First-principles data

Crystal  Space group  Method  Result
Eu₄Os₆O₁₉  I23  r2SCAN  Eu 5d electron count per atom (filled states) 0.9; europium 5d band centre (filled states only, Fermi level at zero) -4.54 eV; Eu 4f electron count per atom (filled states) 6.5; europium 4f band centre (filled states only, Fermi level at zero) -0.82 eV; Os 5d electron count per atom (filled states) 5.5; osmium 5d band centre (filled states only, Fermi level at zero) -4.90 eV
C24H20N4  I-42m  r2SCAN+rVV10  C 2p electron count per atom (filled states) 2.8; VBM-referenced center of mass of the occupied C 2p partial DOS -5.34 eV; H 1s electron count per atom (filled states) 0.7; VBM-referenced center of mass of the occupied H 1s partial DOS -6.01 eV; N 2p electron count per atom (filled states) 3.4; VBM-referenced center of mass of the occupied N 2p partial DOS -4.07 eV
La₂RuIr₃P₄  P4̄m2  r2SCAN  Ir 5d electron count per atom (filled states) 7.9; iridium 5d band centre (filled states only, Fermi level at zero) -3.66 eV; P 3p electron count per atom (filled states) 3.4; phosphorus 3p band centre (filled states only, Fermi level at zero) -5.02 eV
Ti₃Te₂Se₂  C2/m  r2SCAN  Ti 3d electron count per atom (filled states) 2.9; titanium 3d band centre (filled states only, Fermi level at zero) -2.30 eV; Te 5s electron count per atom (filled states) 1.8; tellurium 5s band centre (filled states only, Fermi level at zero) -11.97 eV; Te 5p electron count per atom (filled states) 4.5; tellurium 5p band centre (filled states only, Fermi level at zero) -3.59 eV
NiCoSe₂  P4̄m2  r2SCAN+rVV10  Ni 3d electron count per atom (filled states) 8.8; nickel 3d band centre (filled states only, Fermi level at zero) -2.27 eV; Co 3d electron count per atom (filled states) 7.7; cobalt 3d band centre (filled states only, Fermi level at zero) -2.99 eV; Se 4p electron count per atom (filled states) 4.5; selenium 4p band centre (filled states only, Fermi level at zero) -4.35 eV
YSbO₄  P2₁/c  r2SCAN  Y 4d electron count per atom (filled states) 1.1; VBM-referenced center of mass of the occupied Y 4d partial DOS -2.26 eV; Sb 5s electron count per atom (filled states) 0.7; VBM-referenced center of mass of the occupied Sb 5s partial DOS -7.76 eV; Sb 5p electron count per atom (filled states) 1.1; VBM-referenced center of mass of the occupied Sb 5p partial DOS -4.36 eV
Co₈Pt₃  C2/m  r2SCAN  Co 3d electron count per atom (filled states) 7.7; cobalt 3d band centre (filled states only, Fermi level at zero) -2.77 eV; Pt 5d electron count per atom (filled states) 9.0; platinum 5d band centre (filled states only, Fermi level at zero) -4.09 eV
BaCuN  P4₂/mmc  r2SCAN  Ba 5p electron count per atom (filled states) 6.0; barium 5p band centre (filled states only, Fermi level at zero) -12.98 eV; Cu 3d electron count per atom (filled states) 9.6; copper 3d band centre (filled states only, Fermi level at zero) -3.26 eV; N 2p electron count per atom (filled states) 4.6; nitrogen 2p band centre (filled states only, Fermi level at zero) -2.66 eV
K₂Cu₂OsO₆  R3̄m  r2SCAN+U  O 2p electron count per atom (filled states) 4.9; VBM-referenced center of mass of the occupied O 2p partial DOS -3.43 eV
YMgAg4Al2  R-3m  r2SCAN  Y 4d electron count per atom (filled states) 2.2; yttrium 4d band centre (filled states only, Fermi level at zero) -2.11 eV; Ag 4d electron count per atom (filled states) 9.8; silver 4d band centre (filled states only, Fermi level at zero) -5.53 eV; Al 3p electron count per atom (filled states) 2.9; aluminum 3p band centre (filled states only, Fermi level at zero) -2.82 eV
Cs2CaPuCl6  Fm-3m  r2SCAN+U  Cs 5p electron count per atom (filled states) 6.0; VBM-referenced center of mass of the occupied Cs 5p partial DOS -10.97 eV; Pu 6d electron count per atom (filled states) 1.0; VBM-referenced center of mass of the occupied Pu 6d partial DOS -6.17 eV; Pu 5f electron count per atom (filled states) 6.0; VBM-referenced center of mass of the occupied Pu 5f partial DOS -0.35 eV
C22H30N2O12  P-1  r2SCAN+rVV10  N 2p electron count per atom (filled states) 3.0; VBM-referenced center of mass of the occupied N 2p partial DOS -6.70 eV